Calculated properties

r2SCAN+rVV10 predicts that K2NiC2 in P-3m1, No. 164 has a magnetization M of 0.00 μB per atom.
PW91 gives smithsonite (ZnCO3) in R-3c a calculated band gap of 3.74 eV.
r²SCAN gives ZrSn2O6 in Pnnm, No. 58 (remark: without LO-TO splitting) a highest phonon wavenumber at q = 0 (without LO–TO splitting) of 766 cm^-1.
GGA-PBEsol gives rock-salt YSb in Fm-3m a density of states within about 0.2 eV of the Fermi energy of 0.148 states/eV per atom, a free-carrier plasma energy averaged over all directions of 2.717 eV and a ρ0λ averaged over transport directions of 50.04 10⁻¹⁶ Ω m².